Formula & Symmetry & Case & Functional & Result \\
\hline
wurtzite BeS & P63mc & - & r2SCAN meta-GGA & magnitude of e²qQ/h at the S site 0.736 MHz; highest-frequency S NQR line 0.368 MHz \\
La6NiGe2S14 & P3 & at 600 K & r2SCAN meta-GGA & frequency below which phonons contribute 50% of κ$_L$ in 100 nm grains 37 cm⁻¹; frequency below which phonons contribute 90% of κ$_L$ in 100 nm grains 73 cm⁻¹ \\
Ti$_5$Si$_3$–AlP(001) interface & - & - & r2SCAN meta-GGA & interface energy E$_{int}$ 0.77 J/m2 \\
Sr$_2$SiSe$_2$S$_2$ & No. 11 & - & r2SCAN+SOC & spin splitting of the valence band 0.00 meV; linear-in-k valence-band spin-splitting parameter 0.00 eV Å; conduction band spin-splitting energy 0.00 meV; coefficient α of the linear-in-k spin splitting in the conduction band 0.00 eV Å \\
marcasite-type ruthenium ditelluride & No. 58 & H interstitial defect & r2SCAN with HSE06 band edges & transition level ε(+/-) measured from the VBM 0.88 eV; transition level ε(+/-) measured down from the CBM 0.20 eV \\
ScCdRbCl$_6$ & No. 163 & - & r2SCAN+rVV10 & hole eff. mass (ab plane) 7.6 m0 \\
WTaZr$_8$ & No. 2 & - & PET-OMat-S (machine-learned potential) & formation energy from the elements 0.08 eV atom⁻¹ \\
Ti$_4$GaS$_8$ & No. 216 & - & r2SCAN meta-GGA & formation energy from the elements -1.46 eV atom⁻¹ \\